Computed values

With HSE12, we obtain for IrRu (space group Pm-3m) (remark: doubtful) a unit cell volume (2 atoms) of 30.48 Å³ and a volume per atom of 15.24 Å³.
With HSE06, we obtain for ordered Ga2SiTe0.5Se0.5 (space group I-4) a unit cell volume (16 atoms) of 393.0 Å³ and a volume per atom of 24.56 Å³.